According to r2SCAN+rVV10 with HSE06 band edges, ZnTiO₃(0001) deposited on GaSb(111)A has a band offset VBM(ZnTiO₃) − VBM(GaSb) of -3.45 eV and a band offset CBM(ZnTiO₃) − CBM(GaSb) of 0.694 eV.

According to r2SCAN+rVV10 with HSE06 band edges, Sr₂NBr(0001) deposited on CaS(100) has a band offset VBM(Sr₂NBr) − VBM(CaS) of -0.513 eV and a band offset CBM(Sr₂NBr) − CBM(CaS) of -1.03 eV.

According to r2SCAN+rVV10 with HSE06 band edges, cubic CdS(100) deposited on YCuO₂(112̄0) has a band offset VBM(CdS) − VBM(YCuO₂) of 0.03 eV and a band offset CBM(CdS) − CBM(YCuO₂) of -1.78 eV.

According to r2SCAN+rVV10 with HSE06 band edges, MoO₃(100) deposited on CuInS₂(110) has a band offset VBM(MoO₃) − VBM(CuInS₂) of -2.28 eV and a band offset CBM(MoO₃) − CBM(CuInS₂) of -0.269 eV.

At the r2SCAN+rVV10 with HSE06 band edges level, ZnSnP₂(110) deposited on SrTiO₃(110) shows a band offset VBM(ZnSnP₂) − VBM(SrTiO₃) of 2.89 eV and a band offset CBM(ZnSnP₂) − CBM(SrTiO₃) of 1.27 eV.

According to r2SCAN+rVV10 with HSE06 band edges, Ba₄Ta₂O₉(101̄2) deposited on TbNiSb(100) (remark: 4f levels left out) has a band offset VBM(Ba₄Ta₂O₉) − VBM(TbNiSb) of -3.47 eV and a band offset CBM(Ba₄Ta₂O₉) − CBM(TbNiSb) of 1.69 eV.

At the r2SCAN+rVV10 with HSE06 band edges level, KNdS₂(0001) deposited on Ag₃PS₄(010) (remark: 4f levels left out) shows a band offset VBM(KNdS₂) − VBM(Ag₃PS₄) of 1.89 eV and a band offset CBM(KNdS₂) − CBM(Ag₃PS₄) of 2.67 eV.

According to r2SCAN+rVV10 with HSE06 band edges, KYS₂(101̄4) deposited on tetragonal BaTiO₃(110), lattice match 2 has a band offset VBM(KYS₂) − VBM(BaTiO₃) of 2.12 eV and a band offset CBM(KYS₂) − CBM(BaTiO₃) of 2.09 eV.

According to r2SCAN+rVV10 with HSE06 band edges, P42/mnm TiO2(110) on Pm-3m SrZrO3(110), fit 2 has a band offset VBM(TiO₂) − VBM(SrZrO₃) of 0.123 eV and a band offset CBM(TiO₂) − CBM(SrZrO₃) of -1.35 eV.

According to r2SCAN+rVV10 with HSE06 band edges, InP(111)A deposited on CaCd₂P₂(0001), lattice match 2 has a band offset VBM(InP) − VBM(CaCd₂P₂) of 0.0288 eV and a band offset CBM(InP) − CBM(CaCd₂P₂) of -0.208 eV.

According to r2SCAN+rVV10 with HSE06 band edges, Fm-3m PbS(110) on Fm-3m Cs2PbCl6(110) has a band offset VBM(PbS) − VBM(Cs₂PbCl₆) of 2.40 eV and a band offset CBM(PbS) − CBM(Cs₂PbCl₆) of 0.417 eV.

At the r2SCAN+rVV10 with HSE06 band edges level, MgAl₂C₂(101̄1) deposited on BaCu₂Se₂(100) shows a band offset VBM(MgAl₂C₂) − VBM(BaCu₂Se₂) of 0.08 eV and a band offset CBM(MgAl₂C₂) − CBM(BaCu₂Se₂) of 0.92 eV.

According to r2SCAN+rVV10 with HSE06 band edges, CsS(101) deposited on rhombohedral GeTe(112̄0) has a band offset VBM(CsS) − VBM(GeTe) of -2.02 eV.

At the r2SCAN+rVV10 with HSE06 band edges level, Y₂Si₂O₇(010) deposited on GdNbO₄(110) (remark: 4f levels left out) shows a band offset VBM(Y₂Si₂O₇) − VBM(GdNbO₄) of 0.01 eV and a band offset CBM(Y₂Si₂O₇) − CBM(GdNbO₄) of 1.44 eV.

According to r2SCAN+rVV10 with HSE06 band edges, CaGe₂O₅(010) deposited on BiOBr(001) has a band offset VBM(CaGe₂O₅) − VBM(BiOBr) of -1.56 eV.

At the r2SCAN+rVV10 with HSE06 band edges level, ScVO₄(101) deposited on AlInAs₂(112) [zincblende (110)] shows a band offset VBM(ScVO₄) − VBM(AlInAs₂) of -3.44 eV and a band offset CBM(ScVO₄) − CBM(AlInAs₂) of -0.700 eV.

At the r2SCAN+rVV10 with HSE06 band edges level, RbLuSe₂(0001) deposited on AlAs(111)A shows a band offset VBM(RbLuSe₂) − VBM(AlAs) of 1.47 eV and a band offset CBM(RbLuSe₂) − CBM(AlAs) of 2.14 eV.

According to r2SCAN+rVV10 with HSE06 band edges, BiOCl(001) deposited on BiOF(001) has a band offset VBM(BiOCl) − VBM(BiOF) of -0.755 eV and a band offset CBM(BiOCl) − CBM(BiOF) of -1.59 eV.

At the r2SCAN+rVV10 with HSE06 band edges level, ZnGeAs₂(110) deposited on AlAs(110) (remark: not checked against measurements) shows a band offset VBM(ZnGeAs₂) − VBM(AlAs) of 0.70 eV and a band offset CBM(ZnGeAs₂) − CBM(AlAs) of -0.26 eV.

At the r2SCAN+rVV10 with HSE06 band edges level, rhombohedral MoS₂(0001) deposited on LaCuO₂(011̄2) shows a band offset VBM(MoS₂) − VBM(LaCuO₂) of 0.05 eV and a band offset CBM(MoS₂) − CBM(LaCuO₂) of -2.36 eV.

At the r2SCAN+rVV10 with HSE06 band edges level, hexagonal CdS(0001)A deposited on Fe₂O₃(0001) shows a band offset VBM(CdS) − VBM(Fe₂O₃) of 0.22 eV and a band offset CBM(CdS) − CBM(Fe₂O₃) of -1.03 eV.

According to r2SCAN+rVV10 with HSE06 band edges, PbSe(100) deposited on Ba₂ZnAs₂(010) has a band offset VBM(PbSe) − VBM(Ba₂ZnAs₂) of -0.223 eV and a band offset CBM(PbSe) − CBM(Ba₂ZnAs₂) of -1.03 eV.

According to r2SCAN+rVV10 with HSE06 band edges, hexagonal GaN(101̄0) deposited on AlF₃(011̄2) has a band offset VBM(GaN) − VBM(AlF₃) of 5.26 eV and a band offset CBM(GaN) − CBM(AlF₃) of -2.29 eV.

At the r2SCAN+rVV10 with HSE06 band edges level, hexagonal CdS(0001)A deposited on Bi₂Se₃(0001) shows a band offset VBM(CdS) − VBM(Bi₂Se₃) of 0.172 eV and a band offset CBM(CdS) − CBM(Bi₂Se₃) of 2.14 eV.

At the r2SCAN+rVV10 with HSE06 band edges level, KAuO₂(011) deposited on BaZnOS(110) shows a band offset VBM(KAuO₂) − VBM(BaZnOS) of -1.61 eV and a band offset CBM(KAuO₂) − CBM(BaZnOS) of -2.09 eV.

According to r2SCAN+rVV10 with HSE06 band edges, P4/nmm LaOCl(001) on Fm-3m PbS(100), fit 2 has a band offset VBM(LaOCl) − VBM(PbS) of -3.60 eV and a band offset CBM(LaOCl) − CBM(PbS) of 1.56 eV.

According to r2SCAN+rVV10 with HSE06 band edges, PbI₂(0001) [4H polytype] deposited on rhombohedral Al₂O₃(0001) has a band offset VBM(PbI₂) − VBM(Al₂O₃) of -0.140 eV and a band offset CBM(PbI₂) − CBM(Al₂O₃) of -6.14 eV.

According to r2SCAN+rVV10 with HSE06 band edges, MgPSe₃(0001) deposited on Li₂Te(110) has a band offset VBM(MgPSe₃) − VBM(Li₂Te) of -1.57 eV and a band offset CBM(MgPSe₃) − CBM(Li₂Te) of -1.49 eV.

According to r2SCAN+rVV10 with HSE06 band edges, WSe₂(0001) deposited on MgF₂(101) has a band offset VBM(WSe₂) − VBM(MgF₂) of 5.54 eV and a band offset CBM(WSe₂) − CBM(MgF₂) of -2.68 eV.

According to r2SCAN+rVV10 with HSE06 band edges, Sr₃BiN(110) deposited on PtS(101) has a band offset VBM(Sr₃BiN) − VBM(PtS) of 1.01 eV and a band offset CBM(Sr₃BiN) − CBM(PtS) of 0.173 eV.

According to r2SCAN+rVV10 with HSE06 band edges, Ge₂Sb₂Te₅(0001) deposited on VFeSb(110) has a band offset VBM(Ge₂Sb₂Te₅) − VBM(VFeSb) of 0.518 eV and a band offset CBM(Ge₂Sb₂Te₅) − CBM(VFeSb) of -0.594 eV.

At the r2SCAN+rVV10 with HSE06 band edges level, GeSb₂Te₄(0001) deposited on CaMg₂Bi₂(0001) shows a band offset VBM(GeSb₂Te₄) − VBM(CaMg₂Bi₂) of -0.919 eV and a band offset CBM(GeSb₂Te₄) − CBM(CaMg₂Bi₂) of -1.26 eV.